DFT results

r2SCAN+rVV10 predicts that ordered CsInBr2.5Cl0.5 (I4mm) has a net magnetic moment μ of 0.00 μB/atom. r2SCAN+rVV10 predicts that Zr2Te3I (P6_3mc) has a net magnetic moment μ of 0.15 μB/atom. vdW-DF3-opt2 predicts that Sc2PI2 (R-3m) has a net magnetic moment μ of 0.00 μB/atom. DFT-r2SCAN predicts that TiPt (Pnma) has a net magnetic moment μ of 0.00 μB/atom. DFT-r2SCAN gives V3IrB4 (I-4m2) a net magnetic moment μ of 0.00 μB/atom. DFT-HSE06 predicts that AlHTe (P3m1) has a net magnetic moment μ of 0.00 μB/atom. r2SCAN+rVV10 predicts that ordered Ba0.5Sr0.5S2 (P2/c) has a net magnetic moment μ of 0.00 μB/atom. DFT-r2SCAN predicts that HfFe4P12 (Im-3) has a net magnetic moment μ of 0.00 μB/atom.